Calculated properties

LDA predicts that Ni1 Pd2 Ta1 (P4/mmm, #123) (-2.4% biaxial strain in the (001) plane) has a net moment of 0.0 μB/atom.
r²SCAN gives Hf2Fe2Co5 (Fmmm) a net moment of 1.3 μB/atom.
r²SCAN predicts that K4CuSb3 (P21) has a net moment of 0.0 μB/atom.
r2SCAN+rVV10 gives C10H12Br4CuN2 (C2/c, #15) a net moment of 0.0 μB/atom.
r²SCAN gives Am1 Fe1 H8 Mg2 (P-3m1, #164) a net moment of 0.6 μB/atom.
r²SCAN predicts that Co5 Mo6 Si7 (Ama2, #40) has a net moment of 0.0 μB/atom.
PBEsol+SOC predicts that Ni1 V1 (Pm-3m, #221) has a net moment of 0.6 μB/atom.
HISS predicts that Mg1 O5 V2 (Cmcm, #63) has a net moment of 0.2 μB/atom.
r²SCAN predicts that Co2 Mg3 P2 (Cmcm, #63) has a net moment of 0.0 μB/atom.
r2SCAN+rVV10 predicts that O8 Pb1 Sn3 (Immm, #71) has a net moment of 0.0 μB/atom.
r²SCAN predicts that Rh1 S6 Ti3 (R-3, #148) has a net moment of 0.0 μB/atom.
r2SCAN+rVV10 predicts that V3WO4(PO4)4 (P2) (remark: the magnetic order is undecided) has a net moment of 0.0 μB/atom.
HISS gives B2 NiMn (Pm-3m, #221) (+4.5% uniaxial strain along [111], other dimensions held) a net moment of 2.5 μB/atom.
r²SCAN gives Al1 F4 Rb1 (Pmmn, #59) a net moment of 0.0 μB/atom.
r²SCAN predicts that Ba1 Ga2 Sr4 (Cmmm, #65) has a net moment of 0.0 μB/atom.
r²SCAN gives Co1 Cu3 O16 P4 (Pm, #6) a net moment of 0.0 μB/atom.